Formula, Symmetry, System, Method, Remark, Result
orthorhombic BaSb2Xe5F22, "Fmmm, orthorhombic", mobile electrons, r²SCAN + spin-orbit coupling, -, thermoelectric power at room temperature and a carrier density of 1e+18 cm⁻³ -535 μV/K; thermoelectric power at room temperature and a carrier density of 1e+19 cm⁻³ -339 μV/K; thermoelectric power at room temperature and a carrier density of 1e+20 cm⁻³ -158 μV/K; thermoelectric power at room temperature and a carrier density of 1e+21 cm⁻³ -26 μV/K
BaLaAgTe2Se, Cmcm, holes, r²SCAN + spin-orbit coupling, -, thermoelectric power at room temperature and a carrier density of 1e+18 cm⁻³ 472 μV/K; thermoelectric power at room temperature and a carrier density of 1e+19 cm⁻³ 282 μV/K; thermoelectric power at room temperature and a carrier density of 1e+20 cm⁻³ 130 μV/K; thermoelectric power at room temperature and a carrier density of 1e+21 cm⁻³ 33 μV/K
rhombohedral Sr3MgPtO6, "R-3c, rhombohedral", mobile electrons, HSE06 + spin-orbit coupling, "The electrons are so heavy that they may hop rather than move in bands, which the calculation assumes", thermoelectric power at room temperature and a carrier density of 1e+18 cm⁻³ -774 μV/K; thermoelectric power at room temperature and a carrier density of 1e+19 cm⁻³ -576 μV/K; thermoelectric power at room temperature and a carrier density of 1e+20 cm⁻³ -379 μV/K; thermoelectric power at room temperature and a carrier density of 1e+21 cm⁻³ -193 μV/K
orthorhombic BaAl2Si2, "Cmcm, orthorhombic", mobile holes (h⁺), r²SCAN + spin-orbit coupling, "The undoped crystal's own electrons and holes change the coefficient by 10 μV/K or more up to 10²¹ per cm³ at 300 K, up to 10²¹ at 600 K and up to 10²¹ at 900 K, and the second set's often at heavier doping and lower temperature too. Those values, of which some even have their sign reversed, hang on the overlap, and on giving electrons and holes the same relaxation time. r2SCAN can close a real gap", thermoelectric power at room temperature and a carrier density of 1e+20 cm⁻³ -5 μV/K
orthorhombic Sr3GeO, "Imma, orthorhombic", mobile holes (h⁺), HSE06 + spin-orbit coupling, -, thermoelectric power at room temperature and a carrier density of 1e+18 cm⁻³ 326 μV/K; thermoelectric power at room temperature and a carrier density of 1e+19 cm⁻³ 167 μV/K; thermoelectric power at room temperature and a carrier density of 1e+20 cm⁻³ 74 μV/K; thermoelectric power at room temperature and a carrier density of 1e+21 cm⁻³ 25 μV/K
rhombohedral TbH2Br, "R-3m, rhombohedral", mobile electrons, r²SCAN + spin-orbit coupling, -, thermoelectric power at room temperature and a carrier density of 1e+18 cm⁻³ -624 μV/K; thermoelectric power at room temperature and a carrier density of 1e+19 cm⁻³ -427 μV/K; thermoelectric power at room temperature and a carrier density of 1e+20 cm⁻³ -240 μV/K; thermoelectric power at room temperature and a carrier density of 1e+21 cm⁻³ -102 μV/K
hexagonal gallium telluride, -, mobile holes (h⁺), r²SCAN + spin-orbit coupling, "The undoped crystal's own electrons and holes change the coefficient by 10 μV/K or more up to 10¹⁸ per cm³ at 600 K and up to 10¹⁹ at 900 K, and the second set's often at heavier doping and lower temperature too. Those values hang on the gap, and on giving electrons and holes the same relaxation time. r2SCAN usually makes a gap too narrow. HSE06 gives these bands a gap of 0.78 eV", thermoelectric power at room temperature and a carrier density of 1e+18 cm⁻³ 354 μV/K; thermoelectric power at room temperature and a carrier density of 1e+19 cm⁻³ 172 μV/K; thermoelectric power at room temperature and a carrier density of 1e+20 cm⁻³ 56 μV/K
La2ZnTi2O8, P-4m2, electrons, HSE06 + spin-orbit coupling, -, thermoelectric power at room temperature and a carrier density of 1e+18 cm⁻³ -566 μV/K; thermoelectric power at room temperature and a carrier density of 1e+19 cm⁻³ -368 μV/K; thermoelectric power at room temperature and a carrier density of 1e+20 cm⁻³ -171 μV/K; thermoelectric power at room temperature and a carrier density of 1e+21 cm⁻³ -29 μV/K
rhombohedral ZnHfO3, "R-3c, rhombohedral", mobile electrons, HSE06 + spin-orbit coupling, -, thermoelectric power at room temperature and a carrier density of 1e+18 cm⁻³ -378 μV/K; thermoelectric power at room temperature and a carrier density of 1e+19 cm⁻³ -190 μV/K; thermoelectric power at room temperature and a carrier density of 1e+20 cm⁻³ -58 μV/K
cubic CdSc2S4, "Fd-3m, cubic", mobile electrons, HSE06 + spin-orbit coupling, -, thermoelectric power at room temperature and a carrier density of 1e+18 cm⁻³ -341 μV/K; thermoelectric power at room temperature and a carrier density of 1e+19 cm⁻³ -159 μV/K; thermoelectric power at room temperature and a carrier density of 1e+20 cm⁻³ -46 μV/K
monoclinic Ba2SnTe3, "C2/c, monoclinic", mobile holes (h⁺), HSE06 + spin-orbit coupling, -, thermoelectric power at room temperature and a carrier density of 1e+18 cm⁻³ 677 μV/K; thermoelectric power at room temperature and a carrier density of 1e+19 cm⁻³ 479 μV/K; thermoelectric power at room temperature and a carrier density of 1e+20 cm⁻³ 284 μV/K; thermoelectric power at room temperature and a carrier density of 1e+21 cm⁻³ 106 μV/K
monoclinic MgZr4O9, "C2/m, monoclinic", mobile holes (h⁺), HSE06 + spin-orbit coupling, "The holes are so heavy that they may hop rather than move in bands, which the calculation assumes", thermoelectric power at room temperature and a carrier density of 1e+18 cm⁻³ 617 μV/K; thermoelectric power at room temperature and a carrier density of 1e+19 cm⁻³ 418 μV/K; thermoelectric power at room temperature and a carrier density of 1e+20 cm⁻³ 223 μV/K; thermoelectric power at room temperature and a carrier density of 1e+21 cm⁻³ 56 μV/K